{"formula": "Cl6 K1 Na1 Pd1", "sg": "P312", "xc": "r²SCAN+rVV10", "electron effective mass for density of states calculations [mₑ]": 10, "conduction-band effective DOS at 300 K [cm^-3]": 8.5e+20, "energy separation to the next conduction band [eV]": 0.04, "hole effective mass [mₑ]": 6.0, "m_h* (DOS) [mₑ]": 10, "valence-band effective DOS at 300 K [cm^-3]": 8e+20}
{"formula": "Fe1 I1 O6 Pb1", "sg": "P312", "xc": "r2SCAN", "electron effective mass for density of states calculations [mₑ]": 3.2, "conduction-band effective DOS at 300 K [cm^-3]": 1.4e+20, "CB1–CB2 separation within the CBM spin channel [eV]": 0.17, "hole effective mass [mₑ]": 2.0, "m_h* (DOS) [mₑ]": 2.8, "valence-band effective DOS at 300 K [cm^-3]": 1.1e+20}
{"formula": "Ba1 Ce2 S8 Si2", "sg": "Cc", "xc": "r²SCAN+rVV10", "electron effective mass for density of states calculations [mₑ]": 25, "conduction-band effective DOS at 300 K [cm^-3]": 3.2e+21, "CB1–CB2 separation within the CBM spin channel [eV]": 0.00, "energy offset to the CBM of the other spin channel [eV]": 0.77, "m_h* (DOS) [mₑ]": 20, "valence-band effective DOS at 300 K [cm^-3]": 2.3e+21}
{"formula": "Cl2 I4 Pt1 Rb2", "sg": "C2/m", "xc": "r²SCAN+rVV10", "electron effective mass for density of states calculations [mₑ]": 0.93, "conduction-band effective DOS at 300 K [cm^-3]": 2.2e+19, "energy separation to the next conduction band [eV]": 0.96, "hole effective mass [mₑ]": 0.82, "m_h* (DOS) [mₑ]": 1.3, "valence-band effective DOS at 300 K [cm^-3]": 3.9e+19}
{"formula": "I4 Mg1 Mn1", "sg": "R3̄m", "xc": "r²SCAN+U+rVV10", "electron effective mass for density of states calculations [mₑ]": 2.8, "conduction-band effective DOS at 300 K [cm^-3]": 1.2e+20, "CB1–CB2 separation within the CBM spin channel [eV]": 0.70, "energy offset to the CBM of the other spin channel [eV]": 0.40, "hole effective mass [mₑ]": 1.9, "m_h* (DOS) [mₑ]": 3.0}
{"formula": "C₁₃H₁₂F₃NO₂", "sg": "P2₁", "xc": "r²SCAN+rVV10", "electron effective mass for density of states calculations [mₑ]": 6.7, "conduction-band effective DOS at 300 K [cm^-3]": 4.4e+20, "energy separation to the next conduction band [eV]": 0.00, "hole effective mass [mₑ]": 29, "m_h* (DOS) [mₑ]": 11, "valence-band effective DOS at 300 K [cm^-3]": 8.7e+20}
{"formula": "Ba3CaPu2O9", "sg": "P-3m1", "xc": "r2SCAN", "electron effective mass for density of states calculations [mₑ]": 23, "conduction-band effective DOS at 300 K [cm^-3]": 2.8e+21, "CB1–CB2 separation within the CBM spin channel [eV]": 0.53, "hole effective mass [mₑ]": 12, "m_h* (DOS) [mₑ]": 13, "valence-band effective DOS at 300 K [cm^-3]": 1.2e+21}
{"formula": "Ca2 Ga1 Sc1 Te5", "sg": "Cmc2₁", "xc": "r²SCAN+rVV10", "electron effective mass for density of states calculations [mₑ]": 0.59, "conduction-band effective DOS at 300 K [cm^-3]": 1.1e+19, "energy separation to the next conduction band [eV]": 0.13, "hole effective mass [mₑ]": 0.63, "m_h* (DOS) [mₑ]": 0.81, "valence-band effective DOS at 300 K [cm^-3]": 1.8e+19}